## luzonite Ga3AlAs4 [P-43m], Ga vacancy, in the growth that favours it most
r2SCAN with HSE06 band edges results
remark: further charges may be stable
formation energy with Fermi level at valence band top (charge -3): 5.02 eV

## Nd5Bi3 [P63/mcm]
r2SCAN meta-GGA results
formation energy: -0.9 eV/atom